Computed values

Formula & Symmetry & Functional & Remark & Result \\
\hline
MnUO4 & Imma & r2SCAN+U & - & unit cell volume (Z = 4) 312.5 Å³; volume per atom 13.02 Å³ \\
CuCsCl$_{3}$ & I4/mcm & r2SCAN+rVV10 & - & unit cell volume (Z = 4) 504.0 Å³; volume per atom 25.20 Å³ \\
BiCaBa$_{3}$Te$_{2}$Br & Immm & HSE06 & - & unit cell volume (Z = 2) 655.3 Å³ \\
NiSi2 & Fm-3m & LAK & - & unit cell volume 159.2 Å³; number of formula units Z 4; volume per atom 13.27 Å³ \\
wurtzite GaN & P63mc & MACE-MPA-0 (machine-learned potential) & - & unit cell volume (4 atoms) 46.70 Å³ \\
HfSiCSn & P3m1 & SevenNet-l3i5 (machine-learned potential) & - & unit cell volume 77.37 Å³; number of atoms in the cell 4 \\
GaSr$_{3}$N$_{3}$ & P6$_{3}$/m & r2SCAN+rVV10 & - & unit cell volume (14 atoms) 264.9 Å³; volume per atom 18.92 Å³ \\
Pt4SeS3 & I-42m & PET-MAD-S 1.6 (machine-learned potential) & - & unit cell volume 310.1 Å³; number of atoms in the cell 16 \\
MgPd2As & Cmcm & r2SCAN & - & unit cell volume (Z = 4) 262.0 Å³ \\
Hg3Zn5S6Se2 & P3m1 & PET-MAD-S 1.6 (machine-learned potential) & - & unit cell volume (16 atoms) 362.7 Å³ \\
MoNiSr$_{2}$O$_{6}$ & I4/m & PET-OMat-S (machine-learned potential) & not the ground state & unit cell volume (20 atoms) 251.2 Å³ \\
RbAgSn & I4/mmm & r2SCAN & - & unit cell volume 400.1 Å³; number of formula units Z 4; volume per atom 33.34 Å³ \\
Fe$_{2}$O$_{3}$ & Cm & PBE+U & - & unit cell volume 460.4 Å³; number of formula units Z 8; volume per atom 11.51 Å³ \\
PbSn2S2Se & Cmc21 & PET-MAD-S 1.6 (machine-learned potential) & - & unit cell volume 668.3 Å³; number of atoms in the cell 24 \\
Li$_{2}$BrCl & P4/mmm & PBEsol & - & unit cell volume 72.32 Å³; number of formula units Z 1 \\
SnCdO$_{2}$ & P2$_{1}$/m & PBE & - & unit cell volume (8 atoms) 143.6 Å³ \\